{"compound": "trigonal PtSe2(0001)/SiO2(101) (P41212)", "method": "r2SCAN+rVV10", "remark": "this method failed a lab check: work of separation", "work of separation W_sep [J/m²]": 0.77}